DFT results

Q: What does HSE06+D3 give for BaBi₂O₄ [C2/m, No. 12] (remark: with a line 83% as strong at 685 cm⁻¹)?
A: The wavenumber of the most intense Raman band calculated with HSE06 is 149 cm⁻¹.